At the r²SCAN+U level, Cs6Cr2O7 (space group P21/c) shows a ΔE_hull of 0.0 meV per atom and a D_calc of 4.79 g/cc.

At the optB88-vdW level, cubic WAl (space group Pm-3m) (remark: doubtful: it includes the strain energy of another functional's geometry) shows a formation energy of 0.37 eV/atom.

At the r2SCAN level, orthorhombic ZrSi2 (space group Fddd) shows an elastic constant C44 of 70.7 GPa, an elastic constant C55 of 99.9 GPa and an elastic constant C66 of 87.4 GPa.

At the r²SCAN+rVV10 level, the (331) surface of vacancy-ordered double perovskite Rb2ZrCl6 (space group Fm-3m) (ending in 2 Cl (out of RbCl3) over RbCl (out of RbCl3) and Zr, from the bulk band edges) shows a surface electron affinity of 3.60 eV.